DFT results

| compound | space group | case | theory | remark | result |
|---|---|---|---|---|---|
| Y6Ge3S14 | P3 | hole transport | r²SCAN + SOC | The undoped crystal's own electrons and holes change the coefficient by 10 μV/K or more up to 10¹⁸ per cm³ at 900 K, and the second set's often at heavier doping and lower temperature too. Those values hang on the gap, and on giving electrons and holes the same relaxation time. r2SCAN usually makes a gap too narrow. HSE06 gives these bands a gap of 1.98 eV; The holes are so heavy that they may hop rather than move in bands, which the calculation assumes | maximum power factor divided by relaxation time at 300 K 7.7 ×10¹⁰ W/(m K² s); maximum power factor divided by relaxation time at 600 K 6.3 ×10¹⁰ W/(m K² s); maximum power factor divided by relaxation time at 900 K 4.9 ×10¹⁰ W/(m K² s) |
| C6H13O3P | P2_1/m | - | r²SCAN+rVV10 | - | modulus of rigidity (G) 6.4 GPa; Young modulus 16.7 GPa; Poisson's ratio ν 0.30; mass density 1.45 g cm⁻³; inverse volume compressibility 13.4 GPa; universal anisotropy index A^U 1.7 |